compound, system, theory, remark, result
substitutional Bi on the Si site at the MoSi2(001)/Si(110) interface, 1.59×10¹⁴ per cm², hybrid DFT (HSE06), the contact is strongly strained; an idealized interface; the same calculation in r2SCAN failed its lab check, "substitutional impurity energy in the bulk of the silicon, referenced to the principal interfacial site 1.15 eV; relative energy (Si site in the 2nd Si atomic layer vs. main interface site) 0.19 eV; substitutional impurity energy in the first atomic plane of silicon, referenced to the principal interfacial site 0.00 eV; dopant energy on the Si sublattice deep inside MoSi2, relative to the primary interface site 2.80 eV"
substitutional B on the Si site at the TaSi2(10-10)/Si(001) interface, 1.12×10¹⁴ per cm², hybrid DFT (HSE06), a nearly equal site gives another shift; the contact is strongly strained; this method puts another site lower; an idealized interface; the same calculation in r2SCAN failed its lab check, "substitutional impurity energy in the bulk of the silicon, referenced to the principal interfacial site 0.82 eV; energy at the substitutional site in the third Si atomic layer relative to the main interface site 0.28 eV; relative energy (Si site in the 2nd Si atomic layer vs. main interface site) 0.00 eV; impurity energy on the Si sublattice in the first atomic plane of TaSi2, referenced to the principal interfacial site -0.06 eV; interfacial interstitial energy relative to the main interface site -0.07 eV; dopant energy on the Si sublattice deep inside TaSi2, relative to the primary interface site 0.74 eV"